Computed values

r²SCAN run on PbFCl-type EuBrF [P4/nmm] finished: shear modulus = 23.8 GPa, modulus of elasticity in tension = 61 GPa
r²SCAN run on Li-Cu-Be compound LiCuBe5 [P-6m2] finished: shear modulus = 112.4 GPa, modulus of elasticity in tension = 249 GPa
r2SCAN+rVV10 run on TlBe2(BO3)F2 [R32] finished: shear modulus = 39 GPa, modulus of elasticity in tension = 97 GPa
r²SCAN run on NaTlO2 (sodium thallium oxide) [R-3m] finished: shear modulus = 43.7 GPa, modulus of elasticity in tension = 113 GPa
r²SCAN run on ScRuSi (scandium ruthenium silicide) [Pnma] finished: shear modulus = 58 GPa, modulus of elasticity in tension = 154 GPa
r2SCAN+rVV10 run on InAgGeSe4 [I-4] finished: shear modulus = 18 GPa, modulus of elasticity in tension = 47 GPa
r²SCAN run on Ti2Cu2In [P4/mbm] finished: shear modulus = 71 GPa, modulus of elasticity in tension = 180 GPa
r²SCAN run on Li-Cu-Au-Sn compound Li2CuAu3Sn2 [P3m1] finished: shear modulus = 30 GPa, modulus of elasticity in tension = 81 GPa
GGA-PBE run on Tm-Mg compound TmMg3 [R-3m] finished: shear modulus = 8 GPa, modulus of elasticity in tension = 23 GPa
r²SCAN run on BiMg2AlO6 [C2/m] finished: shear modulus = 64 GPa, modulus of elasticity in tension = 162 GPa
r²SCAN run on MgScS2 (magnesium scandium sulfide) [P-3m1] finished: shear modulus = 58 GPa, modulus of elasticity in tension = 144 GPa
r²SCAN run on Hf-Ni-Ga compound HfNi4Ga3 [Im-3m] finished: shear modulus = 52 GPa, modulus of elasticity in tension = 141 GPa
r2SCAN+U run on La2CoGaO6 (lanthanum cobalt gallium oxide) [R-3] finished: shear modulus = 74 GPa, modulus of elasticity in tension = 196 GPa
r2SCAN+rVV10 run on Rb3AuSn4 [Pmmn] finished: shear modulus = 9 GPa, modulus of elasticity in tension = 22 GPa
r²SCAN run on Zr-Co compound Zr3Co [Cmcm] finished: shear modulus = 40 GPa, modulus of elasticity in tension = 106 GPa
r²SCAN run on ReNF [Pnma] finished: shear modulus = 74 GPa, modulus of elasticity in tension = 188 GPa
r2SCAN+rVV10 run on CdPbPo2 [P-421m] finished: shear modulus = 13 GPa, modulus of elasticity in tension = 33 GPa
r²SCAN run on Hf-Ta-Co compound HfTaCo2 [Fm-3m] finished: shear modulus = 71.3 GPa, modulus of elasticity in tension = 190 GPa
r²SCAN run on NaZr2N3 [C2/m] finished: shear modulus = 132 GPa, modulus of elasticity in tension = 316 GPa
r2SCAN+rVV10 run on CsRhTiO4 (cesium rhodium titanium oxide) [Pmmn] finished: shear modulus = 30 GPa, modulus of elasticity in tension = 81 GPa
r2SCAN+rVV10 run on K5Te3 (potassium telluride) [I4/m] finished: shear modulus = 11 GPa, modulus of elasticity in tension = 28 GPa
r2SCAN+rVV10 run on Pb2PdF6 (lead palladium fluoride) [Cmce] finished: shear modulus = 19 GPa, modulus of elasticity in tension = 52 GPa
r²SCAN run on Zr3Pd [I-42m] finished: shear modulus = 27 GPa, modulus of elasticity in tension = 76 GPa
GGA-PBE run on Zr-Ti-W compound Zr2TiW3 [Cmcm] finished: shear modulus = 55 GPa, modulus of elasticity in tension = 149 GPa